Formula & Space group & Case & Theory & Energy margin of the topological classification (G0W0) [eV] & Signed inversion gap at the G0W0 level (negative when bands are inverted) [eV] & Lasting inversion energy from one-shot GW [eV] \\
\hline
NaLiAlGe & P-3m1 & start: HSE06 & G0W0@HSE06 with spin-orbit coupling & 0.74 & 0.74 & 0.74 \\